DFT results

| Formula | Space group | Functional | Result |
|---|---|---|---|
| Ba₂TaO₄ | I4/mmm, #139 | DFT-r2SCAN | unit cell volume (14 atoms) 224.1 Å³ |
| BaZrP₂ | P4/nmm, #129 | DFT-r2SCAN | volume of the unit cell (Z = 2) 230.6 Å³ |
| In₄Al₃N₂As₅ | R3m, #160 | DFT-PBEsol | unit cell volume (hexagonal axes) 920.4 Å³; number of formula units Z 3 |
| BaIrSn | P4/nmm, #129 | r²SCAN+rVV10 | cell volume (6 atoms) 167.6 Å³ |
| Mg₂Ag₂Ga₂Se₃S₃ | P1, #1 | optPBE-vdW | conventional cell volume 293.9 Å³; number of formula units Z 1 |
| CoMn₄FeN₄ | Cmmm, #65 | DFT-r2SCAN | conventional cell volume 203.4 Å³; number of formula units Z 2 |
| ordered SrIrGe₀.₅Si₀.₅ | P4mm, #99 | TPSS | volume of the conventional unit cell (6 atoms) 141.4 Å³; volume per atom 23.56 Å³ |
| Sr3Co2O5(OH)2 | P-1 | r²SCAN+rVV10 | conventional cell volume (28 atoms) 328.2 Å³ |
| NaAlO2 | P41212 | DFT-r2SCAN | unit-cell volume (Z = 4) 198.9 Å³ |
| K₂Ti₆O₁₃ | Cm, #8 | r²SCAN+rVV10 | cell volume V (84 atoms) 1133 Å³ |
| HfGeTe₄ | Pmn2₁, #31 | DFT-r2SCAN | unit cell volume (12 atoms) 396.7 Å³; volume per atom 33.06 Å³ |
| TiO2(B) | C2/m | vdW-DF3-opt2 | volume of the unit cell 286.6 Å³; number of atoms in the cell 24; volume per atom 11.94 Å³ |